First-principles data

Within PET-OMAD-S (machine-learned potential), Ti6GaSn (space group Pmm2) is found to have a conventional cell volume (8 atoms) of 132.8 Å³.
Within optB88-vdW, SrHI3O9 (space group P21/c) is found to have a conventional cell volume (Z = 4) of 829.9 Å³.
Within r2SCAN+rVV10, InSiH2Cl (space group P21/m) is found to have a conventional cell volume of 213.5 Å³, a number of formula units Z of 2 and a volume per atom of 21.35 Å³.
GeSiC2 (space group Pmm2) was studied in DFT-r2SCAN, where its conventional cell volume equals 46.56 Å³ and its number of atoms in the cell equals 4.
Within PET-OMat-S+D3(BJ) (machine-learned potential), Y2O3 (space group P6/mmm) is found to have a conventional cell volume (5 atoms) of 92.26 Å³.
CsAgTe (space group Cmcm) was studied in HSEsol, where its conventional cell volume (12 atoms) equals 495.5 Å³.
Within r2SCAN+U, Na3SmMn3O3(AsO4)3 (space group P63/m) is found to have a conventional cell volume of 642.5 Å³, a number of atoms in the cell of 50 and a volume per atom of 12.85 Å³.
Within MACE-MPA-0 (machine-learned potential), WSeO6 (space group Fm-3m) is found to have a conventional cell volume (Z = 4) of 411.4 Å³ and a volume per atom of 12.86 Å³.
Ir3OsSb3Te2S3 (space group R3) was studied in r2SCAN+rVV10, where its conventional cell volume (hexagonal axes, 36 atoms) equals 702.4 Å³.
SrBaO2 (space group I41/amd) was studied in DFT-r2SCAN, where its conventional cell volume equals 308.6 Å³ and its number of formula units Z equals 4.
Within DFT-r2SCAN, CsCl-type TiOs is found to have a conventional cell volume (Z = 1) of 29.31 Å³.
Within SevenNet-0+D3(BJ) (machine-learned potential), ScPb2NbO6 (space group Amm2) is found to have a conventional cell volume of 281.8 Å³ and a number of formula units Z of 2.
LiInI4 (space group P-3m1) was studied in DFT (LDA), where its conventional cell volume equals 371.3 Å³ and its number of atoms in the cell equals 12.
AlP (space group P42/mnm) was studied in GFN1-xTB (tight binding), where its conventional cell volume (Z = 4) equals 180.1 Å³ and its volume per atom equals 22.52 Å³.
Within PET-OMat-S (machine-learned potential), NbCo4Al (space group F-43m) is found to have a conventional cell volume (Z = 4) of 292.5 Å³ and a volume per atom of 12.19 Å³.
Within HSE06+D3(BJ), VMoS4 (space group C2/m) is found to have a conventional cell volume of 381.3 Å³ and a number of formula units Z of 4.
Within DFT-r2SCAN, Ra2Sc2O5 (space group Pbam) is found to have a conventional cell volume (Z = 2) of 295.9 Å³ and a volume per atom of 16.44 Å³.
CdMg5Te6 (space group P3m1) was studied in DFT-HSE06, where its conventional cell volume (12 atoms) equals 407.5 Å³.
Hf5Al3 (space group I4/mcm) was studied in DFT-r2SCAN (remark: doubtful), where its conventional cell volume equals 631.0 Å³ and its number of formula units Z equals 4.
Within PET-OMat-S (machine-learned potential), W5TaN6 (space group P3m1) is found to have a conventional cell volume (12 atoms) of 145.2 Å³.
Ag2HgO4 (space group I41/a) was studied in PET-OMat-S+D3(BJ) (machine-learned potential), where its conventional cell volume (28 atoms) equals 366.1 Å³.
ZnPb3Te4 (space group R3m) was studied in optPBE-vdW, where its conventional cell volume (hexagonal axes, 24 atoms) equals 1010 Å³.
GaAlSTe2 (space group Cc) was studied in DFT (LDA), where its conventional cell volume equals 546.6 Å³ and its number of formula units Z equals 4.
ScBN2 (space group P-62m) was studied in rev-vdW-DF2, where its conventional cell volume equals 128.7 Å³, its number of formula units Z equals 3 and its volume per atom equals 10.73 Å³.